Calculated properties

According to DFT-r2SCAN, Ta6C3N (space group R3) has a bulk modulus B of 302 GPa.

According to MACE-MPA-0 (machine-learned potential), SnGeTe4 (space group P-42c) has a bulk modulus B of 16 GPa.

According to DFT-r2SCAN, Sc6SeS4 (space group C2/m) has a bulk modulus B of 93 GPa.

At the DFT-r2SCAN level, SrLa2C6 (space group P21/c) shows a bulk modulus B of 85 GPa.

According to DFT-r2SCAN, Fe6Sc2Ge3 (space group P-62m) has a bulk modulus B of 112 GPa.

According to DFT-r2SCAN, La2W2O9 (space group P-1) has a bulk modulus B of 103 GPa.

According to PET-OMat-S (machine-learned potential), La2Pt4Al3Si (space group P-4m2) has a bulk modulus B of 118 GPa.

At the DFT-r2SCAN level, Ir6CaSi4 (space group P-6m2) shows a bulk modulus B of 247 GPa.